1. P-1 Mg2V2O7(001) on P63/mmc MoS2(0001): r2SCAN+rVV10 with HSE06 band edges valence offset (film less substrate) -2.57 eV, conduction offset (film less substrate) 0.21 eV
2. orthorhombic CaCl₂(010) deposited on hexagonal MoS₂(0001), fit 2: r2SCAN+rVV10 with HSE06 band edges valence offset (film less substrate) -3.05 eV, conduction offset (film less substrate) 2.55 eV
3. tetragonal HfO₂(100) deposited on cubic Ge(111), fit 3: r2SCAN+rVV10 with HSE06 band edges valence offset (film less substrate) -4.09 eV, conduction offset (film less substrate) 1.54 eV [lab value: the interface of Ge with HfO2: valence band offset 3 eV (Ge's edge is the higher, MOCVD film, internal photoemission), conduction band offset 2.2 eV (HfO2's edge is the higher, MBE film on nitridated Ge, internal photoemission)]
4. rhombohedral LiRhO₂(0001) deposited on hexagonal BaAl₂O₄(0001): r2SCAN+rVV10 with HSE06 band edges valence offset (film less substrate) 2.85 eV, conduction offset (film less substrate) 0.60 eV
5. orthorhombic Cs₂S(001) deposited on orthorhombic CaSnO₃(010): r2SCAN+rVV10 with HSE06 band edges valence offset (film less substrate) 2.05 eV, conduction offset (film less substrate) 1.06 eV
6. cubic BeTe(110) deposited on tetragonal InGaAs₂(112) [zincblende (110)]: HSE06 (remark: not checked against measurements) valence offset (film less substrate) -0.36 eV, conduction offset (film less substrate) 1.43 eV
7. trigonal SrZn₂P₂(0001) deposited on tetragonal ZrO₂(101): r2SCAN+rVV10 with HSE06 band edges valence offset (film less substrate) 3.57 eV, conduction offset (film less substrate) -0.680 eV
8. tetragonal InGaP₂(112) [zincblende (110)] deposited on cubic CsCl(110), fit 2: r2SCAN+rVV10 with HSE06 band edges valence offset (film less substrate) 3.07 eV, conduction offset (film less substrate) -1.74 eV
9. cubic RbF(100) deposited on cubic Cu₃NbSe₄(100): r2SCAN+rVV10 with HSE06 band edges valence offset (film less substrate) -2.94 eV, conduction offset (film less substrate) 2.65 eV
10. rhombohedral RbErO₂(101̄4) deposited on monoclinic InNbO₄(110): r2SCAN+rVV10 with HSE06 band edges (remark: 4f levels left out) valence offset (film less substrate) 1.27 eV, conduction offset (film less substrate) 1.49 eV
11. orthorhombic CaCl₂(010) deposited on monoclinic BiSe₂(100): r2SCAN+rVV10 with HSE06 band edges valence offset (film less substrate) -2.71 eV, conduction offset (film less substrate) 3.39 eV
12. cubic CaF₂(110) deposited on cubic Cu₃TaS₄(110): r2SCAN+rVV10 with HSE06 band edges valence offset (film less substrate) -4.24 eV, conduction offset (film less substrate) 2.41 eV